CsMnP4O12 in P21 was studied in r2SCAN+U and HSE06, where its largest longitudinal e equals 0.25 C/m², its largest longitudinal d equals 5.7 pC/N, its largest shear d equals 13.0 pC/N, its size of hydrostatic d equals 2.6 pC/N, its largest longitudinal g equals 98.5 mV m/N and its largest thickness coupling k2 equals 1.6 %. Hole-type charge carriers in marcasite-type iron diphosphide was studied in HSE06 + spin-orbit coupling, where its Seebeck coefficient at 300 K (doping 1e+18 per cm³) equals 555 μV/K, its Seebeck coefficient at 300 K (doping 1e+19 per cm³) equals 359 μV/K, its Seebeck coefficient at 300 K (doping 1e+20 per cm³) equals 181 μV/K and its Seebeck coefficient at 300 K (doping 1e+21 per cm³) equals 90 μV/K. Within HSE06 + spin-orbit coupling, Mo2WTe4Se2 in P3m1, no. 156 is found to have a undoped conductivity over relaxation time (a, 600 K) of 0.0098 ×10¹⁸ per Ω m s and a undoped conductivity over relaxation time (a, 900 K) of 0.16 ×10¹⁸ per Ω m s. Electrons in Sc2S3 in P-1 was studied in r2SCAN + spin-orbit coupling, where its Seebeck coefficient at 900 K (doping 1e+18 per cm³) equals -738 μV/K, its Seebeck coefficient at 900 K (doping 1e+19 per cm³) equals -540 μV/K, its Seebeck coefficient at 900 K (doping 1e+20 per cm³) equals -342 μV/K and its Seebeck coefficient at 900 K (doping 1e+21 per cm³) equals -148 μV/K. Within DFT-r2SCAN, the (110) surface of La2MgCu2 in P4/mbm (ending in La over 2 Mg and, on the other side, ending in Cu over La2Cu2) is found to have a mean surface energy of 1.03 J/m² and a mean tensile surface stress averaged over directions of 0.2 N/m. Au3Pt2Sc3 in P-62m, no. 189 was studied in DFT-r2SCAN (remark: metallic, and in good metals electrons carry most of the heat), where its bulk over shear modulus equals 2.79, its longitudinal sound speed equals 3.89 km/s, its transverse sound speed equals 1.92 km/s, its mean sound speed equals 2.15 km/s, its Debye temperature equals 242 K and its minimum lattice thermal conductivity equals 0.61 W/(m K). TlMnB2O6 in P-1, no. 2 was studied in r2SCAN+U, where its mean electron effective mass equals 3.90 electron masses. MnPbK2Cl6 in C2/m, no. 12 was studied in r2SCAN+U+rVV10, where its net magnetic moment equals 0.00 μB per atom. Within DFT-r2SCAN, ordered Ga0.25Al0.75As in I-42m, no. 121 (temperature: 300) is found to have a lattice thermal conductivity along c at 300 K by the Boltzmann equation in r2SCAN of 46.05 W/(m K). amorphous Hf72Al28 oxynitride with 50% N was studied in r2SCAN+rVV10 (remark: a learned potential made the glass), where its Cahill-Pohl minimum thermal conductivity at 300 K equals 0.99 W/(m K), its Cahill-Pohl minimum thermal conductivity at high temperature equals 1.1 W/(m K), its longitudinal speed of sound equals 5.32 km/s and its transverse speed of sound equals 2.76 km/s. ordered CaPd2Sn0.5Ge0.5Si in P4mm, no. 99 (2 + 2 superlattice) was studied in DFT-PBEsol, where its volume equals 18.6 Å³ per atom. Within r2SCAN+rVV10, Ta(110)/ZnGeAs2(110) (remark: this method failed a lab check: work of separation) is found to have a work of separation of 2.96 J/m².